formula, space group, system, method, remark, result, experiment
Al6CrTi(100) slab, P4/mmm, "top layer TiAl3, then CrAl3 and, on the other side, top layer CrAl3, then TiAl3", r2SCAN, -, mean surface energy γ 1.82 J m⁻²; directionally averaged mean tensile surface stress f 1.9 N/m, -
keatite (SiO2), -, hole transport, HSE06 with spin–orbit coupling, "The holes are so heavy that they may hop rather than move in bands, which the calculation assumes", (PF/τ)_max (300 K) 9.7 ×10¹⁰ W/(m K² s); (PF/τ)_max (600 K) 9.6 ×10¹⁰ W/(m K² s); (PF/τ)_max (900 K) 10 ×10¹⁰ W/(m K² s), -
Bi2PdLa, I4/mmm, -, r2SCAN+rVV10, -, calculated band-gap energy 0.00 eV, -
KSbO2, C2/c, at 300 K, r2SCAN, -, "intragranular κ_lat along the a axis (grain size 100 nm) 1.5 W/(m·K); single-grain lattice thermal conductivity κl (b axis, 100 nm grain) 0.63 W/(m·K); κL ∥ c (within one 100 nm grain) 2.7 W/(m·K)", -
Pbam Ru5Si3(010) on I-4 ZnGa2S4(100), -, -, r2SCAN+rVV10 with HSE06 band edges, this method failed a lab check: a barrier's change between two metals on one substrate, Schottky barrier height for electrons 1.89 eV; Schottky barrier height for holes 1.68 eV, -
WO2, Fm-3m, +1% biaxial strain in the (001) plane, PET-MAD-S 1.6 (machine-learned potential), -, softest optical mode frequency at q = 0 (negative if unstable) 391.9 cm^-1, -
Ta2TiMo5, I4/mmm, -, PBEsol, without LO-TO splitting, highest Γ-point phonon frequency 298 cm^-1, -
CdAl4As4S, R3m, -, "the study of doping limits (r2SCAN+rVV10, against HSE06's band edges)", -, n-type doping limit below the conduction band minimum 0.578 eV; EF − EV at the p-type doping limit 0.47 eV, -
SnInZn4, F-43m, -, r2SCAN, -, PDOS(EF) of zinc 3d orbitals per eV per atom of Zn 0.011; PDOS(EF) of indium 5s orbitals per eV per atom of In 0.16; PDOS(EF) of indium 5p orbitals per eV per atom of In 0.37; PDOS(EF) of tin 5s orbitals per eV per atom of Sn 0.078; PDOS(EF) of tin 5p orbitals per eV per atom of Sn 0.44, -
rock-salt PbSe, -, -, r2SCAN, -, E_form -0.68 eV/atom, "formation enthalpy -102.93 kJ/mol, or -0.5334 eV/atom"
NpPb2Li2O6, P-3, -, r2SCAN+rVV10, -, E_above_hull 63 meV per atom; energy of cohesion 5.04 eV/atom; density 7.28 g/cm³; formation energy with SOC -2.163 eV/atom, -
TaIn2RbBr8, P2/m, -, r2SCAN+rVV10, -, E_form -1.08 eV/atom, -
Bi5SnCa8, I-4, -, r2SCAN+rVV10, -, shortest Ca–Bi distance 3.20 Å; shortest Ca–Sn distance 3.31 Å, -
TiLa3P5, P63/mcm, free carriers (electrons), HSE06 with spin–orbit coupling, -, thermoelectric power (TEP) at 900 K with doping of 1e+18 per cubic centimetre 19 uV/K; thermoelectric power (TEP) at 900 K with doping of 1e+19 per cubic centimetre 19 uV/K; thermoelectric power (TEP) at 900 K with doping of 1e+20 per cubic centimetre 19 uV/K; thermoelectric power (TEP) at 900 K with doping of 1e+21 per cubic centimetre 26 uV/K, -
BaAs2O6, C2/c, "F on O's site, site 8f at 0.18 0.38 0.04, in the growth that favours it most", r2SCAN with HSE06 band edges, -, defect formation energy of the +1 charge state for EF at the valence band edge -1.93 eV; defect formation energy of the 0 charge state for EF at the valence band edge 1.58 eV; defect formation energy of the -1 charge state for EF at the valence band edge 4.26 eV, -
film of Al0.5Hf0.5O1.07N0.46 on GaN, -, -, r2SCAN with hybrid band edges, a learned potential made the glass; this method failed a lab check: barrier for electrons, "conduction band offset (CBO, Al0.5Hf0.5O1.07N0.46 relative to GaN) 1.47 eV", -
CuNiMg4La2, Amm2, -, r2SCAN, -, phonon energy ħω below which 50% of the resistivity ρ(77 K) arises 9.2 meV, -
BaMg2P2, I4/mmm, -, PBEsol, -, softest optical mode frequency at q = 0 (negative if unstable) 61.20 cm^-1; lattice thermal conductivity (κxx + κyy + κzz)/3 at room temperature 3.602 W/(m·K); 300 K lattice thermal conductivity (LTC) transverse to the c axis 4.448 W/(m·K); lattice thermal conductivity (κxx + κyy + κzz)/3 at room temperature with one isotope per element 3.696 W/(m·K), -
RuOF2, Immm, -, r2SCAN+rVV10, -, slope of Eg versus pressure -20.9 meV/GPa; calculated bandgap volume deformation potential αV 1.02 eV; calculated aV (lowest direct gap) 0.91 eV; log-log slope of magnetic moment versus volume 0.45; bulk modulus under hydrostatic loading 49.0 GPa, -
CdTe, P63/m, -, r2SCAN+rVV10, -, modulus of rigidity 6.5 GPa; Young's modulus of elasticity 18.2 GPa; Poisson ratio 0.40; density 4.70 g/cm³; bulk modulus under hydrostatic loading 29.7 GPa; AU 0.24, "CdTe (F-43m): shear modulus 14.2 GPa, Young's modulus 38.4 GPa, Poisson's ratio 0.4, bulk modulus 42.1 GPa; CdTe (phase not stated): density 5.87 g/cm³ (4 K)"
InBaRbAs2, C2/m, -, r2SCAN+rVV10, -, E_above_hull 66 meV per atom; energy of cohesion 3.19 eV/atom; density 4.64 g/cm³, -
monoclinic HfO2, -, Cu-La pair (Cu_i–La_Hf), HSE06, -, metastable (0/-) CTL above the VBM 5.19 eV; metastable (0/-) CTL below the CBM 0.50 eV; metastable (-/2-) CTL above the VBM 4.80 eV; metastable (-/2-) CTL below the CBM 0.88 eV, -
Ni2Ba3Sb4, C2/m, -, r2SCAN+rVV10, -, C_abs/V of a small sphere in water (400–700 nm) 17 μm²/μm³; C_abs/V of a small sphere in water (700–1350 nm) 11 μm²/μm³, -
I-42m Cu2ZnGeS4 (001)/Ia-3 Mg3P2 (100) interface, -, -, r2SCAN+rVV10 with HSE06 band edges, -, barrier height for holes going from Cu2ZnGeS4 to Mg3P2 0.405 eV; barrier height for electrons going from Mg3P2 to Cu2ZnGeS4 -0.165 eV, -
Sr5N2S2, C2/m, -, r2SCAN+rVV10 and r2SCAN, -, Fröhlich coupling constant α for electrons 1.37; electron polaron binding energy Ep 56 meV; electron polaron effective mass 0.41 m_0; Fröhlich polaron coupling constant for holes 3.85; polaron binding energy for holes 159 meV; polaron mass for holes 6.2 m_0, -
RbAgSe, P-6m2, -, r2SCAN+rVV10, -, electron effective mass in the ab plane 0.076 m_0; conduction-band effective mass along c 0.43 m_0, -
CoPuC2, Amm2, +1.5% biaxial strain in the (001) plane, CHGNet 0.3.0 (machine-learned potential), -, cell volume per atom 12.4 Å³ per atom, -
CaK2H3F, Immm, -1% biaxial strain in the (001) plane, HSE06, -, lattice parameter along the a axis 4.363 Å; cell parameter along the b axis 4.380 Å; lattice parameter c 14.15 Å; density 1.722 g/cm³; ⟨dNN⟩ 2.359 Å; minimum first-shell coordination distance d_min of H 2.182 Å, -
ZrRh6Ge3P, P-6m2, -, r2SCAN, -, real part ε1 of the complex permittivity for 633 nm light 8.6; ε″(633 nm) 22, -
NiGe2SiO7, P1, -, r2SCAN+U, -, calculated band-gap energy 3.80 eV, -
FePbTl2Br6, P-1, -, r2SCAN+U+rVV10 shifted to the HSE06 gap, -, refractive index in the long-wavelength limit 2.15; optical dielectric constant 4.62; index of refraction at 589 nm 2.25; long-wavelength refractive-index anisotropy 0.050; Δn(589 nm) 0.058; constringence 16, -
K2TlRh3F12, R-3m, -, r2SCAN, -, "3p-projected electron count per K site in the occupied bands 6.0; potassium 3p band centre (filled states only, valence band top at zero) -12.09 eV; 6s-projected electron count per Tl site in the occupied bands 1.9; thallium 6s band centre (filled states only, valence band top at zero) -2.32 eV; 6p-projected electron count per Tl site in the occupied bands 0.4; thallium 6p band centre (filled states only, valence band top at zero) -3.86 eV", -